crystal & space group & system & functional & remark & result \\
\hline
SiTe2 & I-42d & - & DFT-PBEsol & - & elastic constant C33 26.64 GPa; elastic constant C44 20.92 GPa; Poisson's ratio (Hill average) 0.262; longitudinal speed of sound in a polycrystal 2.485 km/s; transverse speed of sound in a polycrystal 1.411 km/s; elastic Debye temperature 146.9 K \\
intermetallic Mg2RuGa3 & #63 & - & DFT-r2SCAN & - & resistivity times mean free path along worst axis 19.9 ×10⁻¹⁶ Ω m² \\
LaRu2GeC & #63 & - & DFT-r2SCAN & - & unscreened plasma energy of free electrons 3.33 eV; least unscreened plasma energy over polarisations 2.62 eV; lowest plasmon 9.37 eV; sunlight absorbed by an opaque piece 47 %; daylight through a 10 nm film 28 %; width of hyperbolic range 0.00 eV \\
intermetallic Mn4CoAl5 & #123 & - & DFT-r2SCAN & - & volume 13 Å³/atom \\
lithium indium molybdenum oxide LiInMo2O8 & #15 & for T = 600 K & DFT-r2SCAN & - & frequency below which heat is carried (50%) 71 cm-1; frequency below which heat is carried (90%) 449 cm-1 \\
NaTl-type LiCd & #227 & temperature: 600 & PET-MAD, by classical dynamics & - & mean linear thermal expansion from 300 K to 600 K in dynamics under a universal potential 33.2 10⁻⁶/K \\
magnesium aluminum titanium sulfide Mg2Al3TiS8 & #166 & for T = 600 K & DFT-r2SCAN & - & lattice thermal conductivity (a) 3.8 W/(m K); lattice thermal conductivity (b) 3.8 W/(m K); lattice thermal conductivity (c) 3.7 W/(m K) \\
intermetallic RhZn2 & #70 & - & DFT-r2SCAN & - & resistivity times mean free path along worst axis 17.7 ×10⁻¹⁶ Ω m² \\
wurtzite AlN & - & Na_i, at the chemical potential limit most favorable to the defect & r²SCAN with HSE06 band edges & further charges may be stable & formation energy with Fermi level in mid gap 4.61 eV \\
zinc selenide ZnSe & #216 & B_i migration, zinc-blende, +1 charge state & DFT-r2SCAN & - & migration barrier (in all three dimensions) 0.58 eV \\
potassium silver palladium fluoride K2AgPdF6 & #225 & - & DFT-r2SCAN & - & interband ε2 (0.5 eV) 7.6; interband ε2 (0.75 eV) 1.5; interband ε2 (1 eV) 1.1; interband ε2 (1.25 eV) 1.4; interband ε2 (1.5 eV) 1.0; interband ε2 (2 eV) 0.40 \\
calcium platinum copper phosphide Ca2Pt7CuP3 & #119 & - & DFT-r2SCAN & - & nearest neighbours (Pt–P) 2.28 Å; nearest neighbours (Pt–Cu) 2.77 Å; nearest neighbours (Pt–Pt) 2.77 Å; nearest neighbours (Ca–P) 3.04 Å \\